Q: What does HSE06 + SOC give for conduction-band electrons in rhombohedral ScInSe$_{2}$ (space group R3m)?
A: The maximum power factor divided by relaxation time at 300 K with a Seebeck coefficient magnitude of at least 100 μV/K is 14 ×10¹⁰ W/(m K² s).